Simulation summary

formula  space group  method  absorption of a small sphere in water (400 to 700 nm) [μm²/μm³]  absorption of a small sphere in water (700 to 1350 nm) [μm²/μm³]
TiAsSe  Immm, orthorhombic  DFT (r2SCAN)  9.3  3.7
Ca2Pd3Au3  Pmmm, orthorhombic  DFT (r2SCAN)  19  4.7
Hf4CuSi4  C2/m  DFT (r2SCAN)  13  4.6
InSn2Bi  R3m  r2SCAN+rVV10  8.8  2.4
CaPd2GeSi  P4/nmm, tetragonal  DFT (r2SCAN)  38  3.3
LaSnSb2  P4/nmm  r2SCAN+rVV10  14  4.2
Y2CoIrAl  Imm2, orthorhombic  DFT (r2SCAN)  17  5.8
Ba3RhAu  P2_1/m, monoclinic  DFT (r2SCAN)  24  9.2
Y2Ag2Au  I4/mmm, tetragonal  DFT (r2SCAN)  21  8.3
Y3Pd3Ga2  Cmcm, orthorhombic  DFT (r2SCAN)  27  4.5
La2CoAgN  P4/mmm, tetragonal  DFT (r2SCAN)  23  7.0
Ca2Rh5GaB2  P4/mbm, tetragonal  DFT (r2SCAN)  17  8.0